DFT results

crystal & symmetry & functional & result \\
\hline
CuAl3O6 & #148 & r2SCAN+U & unit cell volume (hexagonal axes) 525.0 Å³; number of formula units Z 6 \\
TiPd2Zn & I4/mmm & r2SCAN & unit cell volume 116.2 Å³; number of atoms in the cell 8 \\
Ca8Zn6CdSn & #65 & PBEsol & unit cell volume (32 atoms) 785.7 Å³; volume per atom 24.55 Å³ \\
RbCuZnTe2 & #119 & r2SCAN & unit cell volume 284.7 Å³; number of atoms in the cell 10 \\
NiAl2S4 & #164 & r2SCAN+U+rVV10 & unit cell volume (7 atoms) 136.5 Å³; volume per atom 19.50 Å³ \\
Nb2V2C3N & #166 & vdW-DF2 & unit cell volume (hexagonal axes) 256.2 Å³; number of formula units Z 3; volume per atom 10.67 Å³ \\
NbW3 & #71 & PBEsol & unit cell volume 128.4 Å³; number of atoms in the cell 8 \\
BaMgAgN & #216 & PET-OMat-S (machine-learned potential) & unit cell volume 354.2 Å³; number of atoms in the cell 16 \\
LiCaPaS4 & Imma & r2SCAN+rVV10 & unit cell volume 705.6 Å³; number of atoms in the cell 28 \\
Sc2Pt2Ni2ZnIn & #115 & PBEsol & unit cell volume (8 atoms) 122.5 Å³ \\
CoTiRhSe4 & #8 & r2SCAN & unit cell volume 262.2 Å³; number of atoms in the cell 14 \\
TbHfN2F & #156 & r2SCAN & unit cell volume (Z = 1) 64.80 Å³ \\
OsO2BrCl & Fmm2 & r2SCAN+D3(BJ) & unit cell volume 1190 Å³; number of atoms in the cell 60; volume per atom 19.83 Å³ \\
SmRe4Si2 & #136 & r2SCAN & unit cell volume 226.2 Å³; number of formula units Z 2 \\
MgZr3Ti2 & P4/mmm & PBEsol & unit cell volume 122.7 Å³; number of atoms in the cell 6 \\
Al2In2PAsSb2 & Fmm2 & LDA & unit cell volume 864.6 Å³; number of atoms in the cell 32; volume per atom 27.02 Å³ \\
Lu2MnFeO6 & #14 & r2SCAN+U & unit cell volume 219.4 Å³; number of atoms in the cell 20 \\
Ni3Ir2 & #12 & r2SCAN & unit cell volume 120.4 Å³; number of formula units Z 2 \\
Ti4VO5 & C2/m & r2SCAN & unit cell volume (20 atoms) 213.0 Å³ \\
Ca2GaSn & #38 & PBEsol & unit cell volume 220.1 Å³; number of formula units Z 2; volume per atom 27.51 Å³ \\
YScN2 & #156 & PBEsol & unit cell volume 152.5 Å³; number of formula units Z 3; volume per atom 12.71 Å³ \\
YNi4Sn & #65 & HSE06 & unit cell volume 180.4 Å³; number of atoms in the cell 12 \\
La2YScO6 & #187 & MACE-MPA-0+D3(BJ) (machine-learned potential) & unit cell volume (10 atoms) 196.7 Å³ \\
YAlGa2N4 & #8 & PBE & unit cell volume (16 atoms) 173.5 Å³ \\